DFT results

beta-InSe, uniaxial strain ∥ [11̄00]: +2% | DFT-LDA | average volume per atom: 28.0 Å3/atom
(103) tetragonal HfFeGaH surface in No. 129 | GGA-PBEsol | γ_surf: 1.82 J/m^2
tetragonal EuPb in No. 123 | r2SCAN meta-GGA | volume-normalised absorption cross-section of a small spherical particle in water over 400–700 nm: 21 μm²/μm³ | volume-normalised absorption cross-section of a small spherical particle in water over 700–1350 nm: 6.0 μm²/μm³
cubic HoHO in No. 216, free holes | HSE06 hybrid DFT | thermopower S with 1e+18 carriers/cm³ at 600 K: 841 μV K⁻¹ | thermopower S with 1e+19 carriers/cm³ at 600 K: 643 μV K⁻¹ | thermopower S with 1e+20 carriers/cm³ at 600 K: 445 μV K⁻¹ | thermopower S with 1e+21 carriers/cm³ at 600 K: 249 μV K⁻¹
monoclinic CaTeO₄ in No. 14 | r2SCAN meta-GGA | principal component of the electric field gradient at the calcium site: 6.21 ×10²¹ V/m² | calcium electric field gradient (EFG) asymmetry parameter: 0.65 | Ca quadrupolar coupling magnitude: 6.12 MHz | max. NQR freq. (Ca): 1.25 MHz | principal component of the electric field gradient at the tellurium site: -29.2 ×10²¹ V/m² | tellurium electric field gradient (EFG) asymmetry parameter: 0.10
tetragonal Nb₃Au₂ in No. 139 | r2SCAN-L | heat of formation: -0.15 eV/atom
monoclinic C₇H₅F₂NO in No. 14 | r2SCAN+rVV10 | ⟨q_Bader⟩(C): 0.38 e | ⟨q_Bader⟩(H): 0.26 e | ⟨q_Bader⟩(O): -1.25 e | ⟨q_Bader⟩(N): -1.32 e | ⟨q_Bader⟩(F): -0.69 e
tetragonal CdZnSi₂P₄ in No. 82 | r2SCAN meta-GGA | high-frequency dielectric constant: 9.63 | ionic permittivity: 2.13 | refractive index (RI): 3.10 | optical birefringence: 0.006 | reflectance R (hν < Eg): 0.263 | electronic dipole polarizability: 28.4 Å³ per formula unit